When Chevrel-type CdMo6Se8 is calculated with DFT (r2SCAN), the energy above hull is 31 meV/atom, the cohesive energy is 4.27 eV/atom, the states at Fermi level is 0.65 per eV per atom, the unenhanced Sommerfeld coefficient is 22.9 mJ/(mol K²) and the density is 6.95 g/cm³.
When ScCoRh2B (P4/mmm, tetragonal) is calculated with DFT (r2SCAN), the energy above hull is 51 meV/atom, the cohesive energy is 5.81 eV/atom, the states at Fermi level is 0.28 per eV per atom, the unenhanced Sommerfeld coefficient is 3.30 mJ/(mol K²) and the density is 8.18 g/cm³.
When Hf3Ni2IrGa3 (P-62m, hexagonal) is calculated with DFT (r2SCAN), the energy above hull is 58 meV/atom, the cohesive energy is 5.60 eV/atom, the states at Fermi level is 0.47 per eV per atom, the unenhanced Sommerfeld coefficient is 10.08 mJ/(mol K²), the density is 12.29 g/cm³ and the formation energy with spin-orbit coupling is -0.710 eV/atom.
We ran DFT (r2SCAN) on Ba2Zn3Al5 (Ibam, orthorhombic) and found that its energy above hull is 14 meV/atom, its cohesive energy is 2.92 eV/atom, its states at Fermi level is 0.39 per eV per atom, its unenhanced Sommerfeld coefficient is 9.2 mJ/(mol K²) and its density is 4.44 g/cm³.
When Ni12Ga3Ge (P4/mmm, tetragonal) is calculated with DFT (r2SCAN), the energy above hull is 1 meV/atom, the cohesive energy is 4.53 eV/atom, the states at Fermi level is 0.57 per eV per atom, the unenhanced Sommerfeld coefficient is 21.6 mJ/(mol K²) and the density is 9.24 g/cm³.
When Sr4Pd2Ag3 (C2/m, monoclinic) is calculated with DFT (r2SCAN), the energy above hull is 93 meV/atom, the cohesive energy is 3.01 eV/atom, the states at Fermi level is 0.50 per eV per atom, the unenhanced Sommerfeld coefficient is 10.53 mJ/(mol K²) and the density is 5.76 g/cm³.
When RhPd2In3 (P4/mmm, tetragonal) is calculated with DFT (r2SCAN), the energy above hull is 14 meV/atom, the cohesive energy is 4.01 eV/atom, the states at Fermi level is 0.42 per eV per atom, the unenhanced Sommerfeld coefficient is 5.88 mJ/(mol K²) and the density is 10.67 g/cm³.
We ran DFT (r2SCAN) on Sc6Fe2Ge (Immm, orthorhombic) and found that its energy above hull is 98 meV/atom, its cohesive energy is 4.38 eV/atom, its states at Fermi level is 0.72 per eV per atom, its unenhanced Sommerfeld coefficient is 15.30 mJ/(mol K²) and its density is 4.20 g/cm³.
When RbHPo (Amm2, orthorhombic) is calculated with r2SCAN+rVV10, the energy above hull is 16 meV/atom, the cohesive energy is 2.46 eV/atom, the states at Fermi level is 0.47 per eV per atom, the unenhanced Sommerfeld coefficient is 3.36 mJ/(mol K²), the density is 4.97 g/cm³ and the formation energy with spin-orbit coupling is -0.564 eV/atom.
We ran DFT (r2SCAN) on NiPtZnAl (F-43m, cubic) and found that its energy above hull is 31 meV/atom, its cohesive energy is 4.50 eV/atom, its states at Fermi level is 0.44 per eV per atom, its unenhanced Sommerfeld coefficient is 4.16 mJ/(mol K²), its density is 10.99 g/cm³ and its formation energy with spin-orbit coupling is -0.637 eV/atom.
We ran DFT (r2SCAN) on ZrPd6Au (P4/mmm, tetragonal) and found that its energy above hull is 1 meV/atom, its cohesive energy is 4.71 eV/atom, its states at Fermi level is 0.52 per eV per atom, its unenhanced Sommerfeld coefficient is 9.84 mJ/(mol K²), its density is 12.18 g/cm³ and its formation energy with spin-orbit coupling is -0.496 eV/atom.
When Hf2MoSb (P4/mmm, tetragonal) is calculated with DFT (r2SCAN), the energy above hull is 80 meV/atom, the cohesive energy is 5.56 eV/atom, the states at Fermi level is 0.55 per eV per atom, the unenhanced Sommerfeld coefficient is 5.16 mJ/(mol K²), the density is 12.04 g/cm³ and the formation energy with spin-orbit coupling is -0.341 eV/atom.
When Ba4Ag2Ga (R-3m, rhombohedral) is calculated with DFT (r2SCAN), the energy above hull is 40 meV/atom, the cohesive energy is 2.65 eV/atom, the states at Fermi level is 0.65 per eV per atom, the unenhanced Sommerfeld coefficient is 10.64 mJ/(mol K²) and the density is 5.09 g/cm³.
When Pd3Zn2 (P4/mmm, tetragonal) is calculated with DFT (r2SCAN), the energy above hull is 27 meV/atom, the cohesive energy is 3.55 eV/atom, the states at Fermi level is 0.28 per eV per atom, the unenhanced Sommerfeld coefficient is 3.35 mJ/(mol K²) and the density is 10.57 g/cm³.
We ran DFT (r2SCAN) on Y3Rh4Ge4 (Immm, orthorhombic) and found that its energy above hull is 27 meV/atom, its cohesive energy is 5.49 eV/atom, its states at Fermi level is 0.45 per eV per atom, its unenhanced Sommerfeld coefficient is 11.6 mJ/(mol K²) and its density is 7.77 g/cm³.
We ran r2SCAN+rVV10 on TaMo2Se4S2 (R3m, rhombohedral) and found that its energy above hull is 0.0 meV/atom, its cohesive energy is 5.05 eV/atom, its states at Fermi level is 0.25 per eV per atom, its unenhanced Sommerfeld coefficient is 5.31 mJ/(mol K²), its density is 6.87 g/cm³ and its formation energy with spin-orbit coupling is -0.906 eV/atom.
We ran DFT (r2SCAN) on YCdZn (P-62m, hexagonal) and found that its energy above hull is 0.0 meV/atom, its cohesive energy is 2.64 eV/atom, its states at Fermi level is 0.58 per eV per atom, its unenhanced Sommerfeld coefficient is 4.11 mJ/(mol K²) and its density is 6.77 g/cm³.
When La5IrSi2 (Pnma, orthorhombic) is calculated with DFT (r2SCAN), the energy above hull is 0.0 meV/atom, the cohesive energy is 5.26 eV/atom, the states at Fermi level is 0.65 per eV per atom, the unenhanced Sommerfeld coefficient is 12.32 mJ/(mol K²), the density is 6.75 g/cm³ and the formation energy with spin-orbit coupling is -0.737 eV/atom.
We ran DFT (r2SCAN) on Mg3Au2Sn (P4/mmm, tetragonal) and found that its energy above hull is 56 meV/atom, its cohesive energy is 2.98 eV/atom, its states at Fermi level is 0.30 per eV per atom, its unenhanced Sommerfeld coefficient is 4.20 mJ/(mol K²), its density is 8.30 g/cm³ and its formation energy with spin-orbit coupling is -0.444 eV/atom.
We ran DFT (r2SCAN) on Sc2MgPt4Ga (P4/mmm) and found that its energy above hull is 44 meV/atom, its cohesive energy is 5.50 eV/atom, its states at Fermi level is 0.35 per eV per atom, its unenhanced Sommerfeld coefficient is 6.64 mJ/(mol K²), its density is 12.28 g/cm³ and its formation energy with spin-orbit coupling is -1.053 eV/atom.
When CeIr4B4 (P42/n) is calculated with DFT (r2SCAN), the energy above hull is 9 meV/atom, the cohesive energy is 6.99 eV/atom, the states at Fermi level is 0.40 per eV per atom, the unenhanced Sommerfeld coefficient is 8.46 mJ/(mol K²) and the density is 13.55 g/cm³.
When ordered Cu3Sn0.5Si0.5 (Pmm2, orthorhombic) is calculated with DFT (r2SCAN), the energy above hull is 59 meV/atom, the cohesive energy is 3.90 eV/atom, the states at Fermi level is 0.24 per eV per atom, the unenhanced Sommerfeld coefficient is 2.20 mJ/(mol K²), the density is 8.51 g/cm³ and the formation energy with spin-orbit coupling is 0.009 eV/atom.
When Y2TaNbGe2 (P-4m2, tetragonal) is calculated with DFT (r2SCAN), the energy above hull is 4 meV/atom, the cohesive energy is 5.79 eV/atom, the states at Fermi level is 0.30 per eV per atom, the unenhanced Sommerfeld coefficient is 4.26 mJ/(mol K²), the density is 7.81 g/cm³ and the formation energy with spin-orbit coupling is -0.726 eV/atom.
When CoSn (P6/mmm, hexagonal) is calculated with DFT (r2SCAN), the energy above hull is 52 meV/atom, the cohesive energy is 3.94 eV/atom, the states at Fermi level is 0.51 per eV per atom, the unenhanced Sommerfeld coefficient is 2.40 mJ/(mol K²) and the density is 8.62 g/cm³.